First-principles data

rev-vdW-DF2 predicts that ZrN (zirconium nitride) (P63/mmc) has a unit cell volume (4 atoms) of 50.64 Å³.

DFT-PBEsol gives WHf2S6 (P-31m) a conventional cell volume (9 atoms) of 177.8 Å³ and a volume per atom of 19.76 Å³.

DFT-r2SCAN predicts that Pd6Fe2V (Fmmm) has a unit cell volume (Z = 4) of 513.4 Å³.

DFT (LDA) gives CuAu-ordered InGaP2 a unit cell volume of 88.95 Å³, a number of formula units Z of 1 and a volume per atom of 22.24 Å³.